DFT results

Calculations on As₂TeSeBr₂ (Pm, no. 6) with rev-vdW-DF2 yield a unit-cell volume of 167.7 Å³ and a number of atoms in the cell of 6.
With SevenNet-l3i5 (machine-learned potential), we obtain for ordered SrHf₀.₅Zr₀.₅O₃ (I4/m, no. 87) a unit cell volume (20 atoms) of 283.1 Å³ and a volume per atom of 14.15 Å³.
With PBE, we obtain for Al₄P₂S₃ (P-6m2, no. 187) a unit-cell volume of 171.7 Å³ and a number of atoms in the cell of 9.
With HSE06, we obtain for Cu₂HgSnSe₂S₂ (Fmm2, no. 42) a conventional cell volume of 742.5 Å³, a number of atoms in the cell of 32 and a volume per atom of 23.20 Å³.
Calculations on BiSb₃O₄Br₄ (I4mm, no. 107) with SevenNet-l3i5+D3(BJ) (machine-learned potential) yield a volume of the unit cell (Z = 2) of 483.9 Å³.
With r²SCAN+rVV10, we obtain for C₅H₄ClN₂O₂Rh (P2₁/c, no. 14) a volume of the conventional unit cell of 762.6 Å³ and a number of formula units Z of 4.
With r2SCAN, we obtain for La₂CdAsP₃ (P2₁, no. 4) a cell volume V of 342.4 Å³, a number of formula units Z of 2 and a volume per atom of 24.46 Å³.
Calculations on CaBiSe₃ (C2/m, no. 12) with PBEsol yield a cell volume (Z = 4) of 603.3 Å³.
With MACE-MPA-0 (machine-learned potential), we obtain for CaAgZnSi₂ (I-4m2, no. 119) a volume of the unit cell of 187.3 Å³ and a number of atoms in the cell of 10.
Calculations on Zr₂VTa (R-3m, no. 166) with HSE06 (remark: not the ground state; doubtful: the cells may be in different spin or electronic states, so their differences needn't come from the stated change) yield a conventional cell volume (hexagonal axes, 12 atoms) of 245.9 Å³.
Calculations on corundum-type indium oxide with vdW-DF3-opt2 yield a cell volume (hexagonal axes, 30 atoms) of 389.6 Å³.
Calculations on ordered GeS₀.₂Se₀.₆Te₀.₂ (R3m, no. 160) with PET-OMAD-S (machine-learned potential) yield a volume of the unit cell (hexagonal axes) of 668.1 Å³ and a number of atoms in the cell of 30.